formula & space group & method & electronic density of states N(E$_F$) with SO coupling [per eV per atom] \\
\hline
Nb$_8$W$_2$Mo & C2/m & DFT-r2SCAN & 0.93 \\